First-principles data

## CsTe₂O₆ [R3̄m, no. 166]
r2SCAN, harmonic results
ratio of the lowest phonon gap's upper edge to its lower (1 if there is no gap) by r2SCAN: 1.02
zero-point energy by r2SCAN: 60.4 meV per atom
vibrational entropy at 298 K by r2SCAN: 212.4 J/(mol K)

## CaAg₂Al₃ [P6/mmm, no. 191]
r2SCAN, harmonic results
ratio of the lowest phonon gap's upper edge to its lower (1 if there is no gap) by r2SCAN: 1.12
zero-point energy by r2SCAN: 32.8 meV per atom
vibrational entropy at 298 K by r2SCAN: 198.0 J/(mol K)

## delafossite CuRhO₂, element: Cu
r2SCAN, harmonic results
ratio of the lowest phonon gap's upper edge to its lower (1 if there is no gap) by r2SCAN: 1.23
zero-point energy by r2SCAN: 69.1 meV per atom
vibrational entropy at 298 K by r2SCAN: 79.2 J/(mol K)
mean frequency of Cu's vibrations by r2SCAN: 165 cm⁻¹
mean force constant of Cu by r2SCAN: 174 N/m
root-mean-square displacement of Cu along one axis at 0 K by r2SCAN: 0.0485 Å

## calcite-type AlBO₃ [R3̄c, no. 167]
r2SCAN, harmonic results
ratio of the lowest phonon gap's upper edge to its lower (1 if there is no gap) by r2SCAN: 1.03
zero-point energy by r2SCAN: 114.5 meV per atom
vibrational entropy at 298 K by r2SCAN: 45.5 J/(mol K)

## NF₃ [P2₁3, no. 198]
r2SCAN+rVV10, harmonic results
ratio of the lowest phonon gap's upper edge to its lower (1 if there is no gap) by r2SCAN: 5.36
zero-point energy by r2SCAN: 72.6 meV per atom
vibrational entropy at 298 K by r2SCAN: 133.2 J/(mol K)

## MgTi₄N₅ [C2/m, no. 12]
r2SCAN, harmonic results
ratio of the lowest phonon gap's upper edge to its lower (1 if there is no gap) by r2SCAN: 1.08
zero-point energy by r2SCAN: 75.2 meV per atom
vibrational entropy at 298 K by r2SCAN: 143 J/(mol K)

## Ta₂O₅ [C2/c, no. 15]
r2SCAN, harmonic results
ratio of the lowest phonon gap's upper edge to its lower (1 if there is no gap) by r2SCAN: 1
zero-point energy by r2SCAN: 67.7 meV per atom
vibrational entropy at 298 K by r2SCAN: 144.2 J/(mol K)
measured: Ta2O5 (β): standard entropy = 143.1 J/(mol K) (298 K)

## Bi₂MgSnO₆ [P2₁/c, no. 14]
r2SCAN, harmonic results
ratio of the lowest phonon gap's upper edge to its lower (1 if there is no gap) by r2SCAN: 1.05
zero-point energy by r2SCAN: 55.0 meV per atom
vibrational entropy at 298 K by r2SCAN: 241 J/(mol K)